Calculated properties

compound; space group; method; remark; result
Ag2Y5; C2/c, No. 15; DFT (r2SCAN); -; "V_zz(Ag) -5.04 ×10²¹ V/m²; asymmetry parameter η of the Ag EFG tensor 0.87"
B3 zinc oxide; -; DFT (r2SCAN); signs depend on the cell's orientation; nonlinear optical coefficient d14 -20.8 pm/V
SnCuInS3; P2_1/m, No. 11; hybrid DFT (HSE06); -; calculated bandgap energy 1.54 eV
ZnCuNiMn; F-43m, No. 216; r2SCAN+SOC; -; spin contribution to the magnetization 1.01 T